C4H8CdO6 [P21/c] was studied in r2SCAN+rVV10, where its in-plane electron effective mass equals 0.89 m_e, its electron DOS mass mde equals 0.89 m_e, its NC (300 K) equals 2.1e+19 cm^-3, its E_CB2 − E_CB1 equals 0.19 eV, its effective mass (holes) equals 3.6 m_e and its in-plane hole mass equals 2.5 m_e. Within r2SCAN+rVV10, SnH5C2PO3 [Cc] is found to have an in-plane electron effective mass of 0.91 m_e, an electron DOS mass mde of 2.5 m_e, a NC (300 K) of 1e+20 cm^-3, an E_CB2 − E_CB1 of 0.71 eV, an effective mass (holes) of 4.6 m_e and an in-plane hole mass of 3.4 m_e. C8H5CoKO5 [C2/c] was studied in r2SCAN+rVV10, where its in-plane electron effective mass equals 19 m_e, its electron DOS mass mde equals 7.1 m_e, its NC (300 K) equals 4.8e+20 cm^-3, its splitting between the lowest CB and the next like-spin CB equals 0.00 eV, its separation between Ec↑ and Ec↓ equals 0.03 eV and its effective mass (holes) equals 8.7 m_e. GaNH3F3 [Aem2] was studied in r2SCAN+rVV10, where its in-plane electron effective mass equals 0.53 m_e, its electron DOS mass mde equals 0.53 m_e, its NC (300 K) equals 9.6e+18 cm^-3, its E_CB2 − E_CB1 equals 3.63 eV, its effective mass (holes) equals 7.5 m_e and its in-plane hole mass equals 6.8 m_e. TaKOI4 [C2] was studied in r2SCAN+rVV10, where its in-plane electron effective mass equals 1.1 m_e, its electron DOS mass mde equals 2.1 m_e, its NC (300 K) equals 7.9e+19 cm^-3, its E_CB2 − E_CB1 equals 0.72 eV, its effective mass (holes) equals 0.89 m_e and its in-plane hole mass equals 0.64 m_e. Within r2SCAN+rVV10, SrN2I2 [C2/m] is found to have an in-plane electron effective mass of 0.60 m_e, an electron DOS mass mde of 1.9 m_e, a NC (300 K) of 6.6e+19 cm^-3, an E_CB2 − E_CB1 of 0.59 eV, an effective mass (holes) of 2.7 m_e and an in-plane hole mass of 1.9 m_e. Within r2SCAN+rVV10, lead(II) oxide [Aem2] is found to have an in-plane electron effective mass of 0.27 m_e, an electron DOS mass mde of 0.86 m_e, a NC (300 K) of 2e+19 cm^-3, an E_CB2 − E_CB1 of 1.11 eV, an effective mass (holes) of 1.8 m_e and an in-plane hole mass of 2.3 m_e. Within r2SCAN+rVV10, GaBrF [P-1] is found to have an in-plane electron effective mass of 0.76 m_e, an electron DOS mass mde of 1.8 m_e, a NC (300 K) of 6.2e+19 cm^-3, an E_CB2 − E_CB1 of 1.53 eV, an effective mass (holes) of 2.3 m_e and an in-plane hole mass of 1.7 m_e.